Simulation summary

Formula & Space group & Theory & Result \\
\hline
C15 Ni2Hf & - & DFT-PBE & conventional cell volume (24 atoms) 332.4 Å³ \\
TcIn7Ag8Te8Se8 & C2, no. 5 & r2SCAN+rVV10 & conventional cell volume 1912 Å³; number of atoms in the cell 64; volume per atom 29.88 Å³ \\
PtTeSe & Pmn21, no. 31 & SG4 & conventional cell volume (Z = 2) 135.4 Å³ \\
W3TeSe5 & Cmc21, no. 36 & r2SCAN+rVV10 & conventional cell volume 776.9 Å³; number of atoms in the cell 36; volume per atom 21.58 Å³ \\
PbLi2O3 & Cmc21, no. 36 & DFT-PBEsol & conventional cell volume 299.5 Å³; number of formula units Z 4 \\
Sn2ZnO3 & P4/nmm, no. 129 & DFT (LDA) & conventional cell volume (12 atoms) 196.5 Å³; volume per atom 16.38 Å³ \\
YB6 & Pm-3m, no. 221 & DFT-r2SCAN & conventional cell volume (Z = 1) 68.39 Å³; volume per atom 9.770 Å³ \\
LuY2La3Sb3P3 & Cm, no. 8 & DFT-r2SCAN & conventional cell volume 681.6 Å³; number of formula units Z 2; volume per atom 28.40 Å³ \\
PtMgLi & F-43m, no. 216 & DFT-r2SCAN & conventional cell volume 223.3 Å³; number of formula units Z 4; volume per atom 18.61 Å³ \\
Mo2Sr3O9 & R-3c, no. 167 & DFT (LDA) & conventional cell volume (hexagonal axes, 84 atoms) 1046 Å³ \\
fct PtFe & - & DFT-PBEsol & conventional cell volume (2 atoms) 26.78 Å³; volume per atom 13.39 Å³ \\
Co3Ni & Pm-3m, no. 221 & MEAM (force field) & conventional cell volume (4 atoms) 43.99 Å³; volume per atom 11.00 Å³ \\